First-principles data

r2SCAN run on Pd₃Cu₂Au₇ (No. 69) finished: nearest-neighbour Pd–Au distance = 2.77 Å, nearest-neighbour Cu–Au distance = 2.78 Å, shortest Au–Au distance = 2.83 Å
r2SCAN+SOC run on LuWO₄Cl (No. 2), n-type carriers finished: peak thermoelectric power factor per relaxation time at 300 K = 5.5 ×10¹⁰ W/(m K² s), peak thermoelectric power factor per relaxation time at 600 K = 13 ×10¹⁰ W/(m K² s), peak thermoelectric power factor per relaxation time at 900 K = 17 ×10¹⁰ W/(m K² s)
r2SCAN+rVV10 run on amorphous Sn75In14W11 oxide (remark: a learned potential made the glass) finished: material density = 6.642 g/cm3, elastic modulus = 108.740 GPa, average coordination number of the cations = 5.805, mean nearest-neighbour bond distance = 2.060 Å, ΔE_form = -1.803 eV/atom
HSE06 run on YScO₃ (yttrium scandate) (No. 73), Zr-on-Sc substitution (ZrSc), 8c site (0.46, 0, 0.25) finished: transition level ε(+/0) measured from the VBM = 4.93 eV, transition level ε(+/0) measured down from the CBM = 0.70 eV, transition level ε(0/-) measured from the VBM = 5.14 eV, transition level ε(0/-) measured down from the CBM = 0.49 eV, transition level ε(-/2-) measured from the VBM = 5.49 eV, transition level ε(-/2-) measured down from the CBM = 0.15 eV
PBEsol run on AgZn₂AlO₄ (No. 121) finished: ΔHf = -1.6 eV/atom
r2SCAN+rVV10 run on melt-quenched amorphous Si₀.₆₀₃C₀.₃₉₇:H (32 at.% H, ρ = 2.045 g/cm³) (remark: a learned potential made the glass; the alloy has partly unmixed) finished: optical relative permittivity ε_opt = 5.80, static permittivity εs = 8.20
r2SCAN run on Ag₃Zn₃Ga₂ (No. 12) finished: number of electrons in occupied 4d states per Ag atom = 9.8, occupied Ag 4d band center relative to the Fermi level = -5.42 eV, number of electrons in occupied 3d states per Zn atom = 10, occupied Zn 3d band center relative to the Fermi level = -7.86 eV, number of electrons in occupied 4s states per Ga atom = 1.5, occupied Ga 4s band center relative to the Fermi level = -6.29 eV
r2SCAN run on SrYIr₄ (No. 216) finished: CIELAB lightness L* = 87, a* (CIELAB colour) = -1, CIE b* = 5, C*ab = 5
EAM (force field) run on Au₃Al (No. 44) (remark: doubtful: it relaxed to a cell whose proportions differ from the given one's by over 8%) finished: average volume per atom = 17 Å³/atom
r2SCAN run on Sr₂AgGa (No. 123) finished: average volume per atom = 29 Å³/atom
PBEsol run on BaAu₂Si (No. 194) finished: average volume per atom = 24 Å³/atom
HSE06+D3 run on zinc-blende beryllium selenide (No. 216) finished: average volume per atom = 16 Å³/atom
r2SCAN with HSE06 band edges run on Ba₂DySbO₆ (No. 225), Si-on-Sb substitution (SiSb), Δμ at the growth limit of lowest defect ΔHf (remark: further charges may be stable) finished: ΔEf(q = 0) with the Fermi energy at the VBM = 3.03 eV, ΔEf(q = -1) with the Fermi energy at the VBM = 4.45 eV
r2SCAN+rVV10 run on Ag₆NbCl₁₂ (No. 148) finished: nearest-neighbour Nb–Cl distance = 2.37 Å, nearest-neighbour Ag–Cl distance = 2.52 Å
r2SCAN run on Y₄CN (No. 74) finished: number of interstitial electrons per formula unit = 1.22
r2SCAN run on Hf₉V₄S (No. 194) finished: net μ_spin (SOC) = 0.06 μB per formula unit
r2SCAN run on In₇IrVO₈ (No. 216), 193Ir Mössbauer effect finished: isomeric shift of iridium referred to Ir metal = -0.52 mm/s
r2SCAN+rVV10 run on CoPtS₄ (No. 10) finished: compression modulus = 74 GPa
r2SCAN+rVV10 run on tetragonal GdVO₄(110)/hexagonal CdBr₂(0001) [4H polytype] finished: work of separation = 0.17 J m-2, shortest interatomic distance across the interface = 3.02 Å, potential step due to the interface dipole = 0.08 eV
HSE06 run on Ta₅Rh (No. 65), neutral Rh antisite on the Ta site (RhTa) (next to 2 Rh and 12 Ta), Ta-rich environment, 36 atoms per supercell (remark: doubtful: it includes the strain energy of another functional's geometry) finished: ΔEf = 1.1 eV
r2SCAN run on Y₃Zr₂NbN₆ (No. 12) finished: calculated E_gap = 0.0 eV
HSE06, of the electrons alone, at long wavelengths run on Sb₄B₂O₉ (No. 59) finished: optical birefringence = 0.185, RI = 1.642
HISS+SOC run on MgHg₂SeTe₂(010) surface (No. 8), 4.5 Å thick layer finished: surface ionisation energy = 6.1 eV
r2SCAN run on Nb₃Sb₃O₁₃ (No. 8) finished: hole effective mass along the b axis = 1.1 m_e, effective hole mass along a direction 6° from the a axis = 1.6 m_e, hole effective mass at 6° from the c* axis = 17 m_e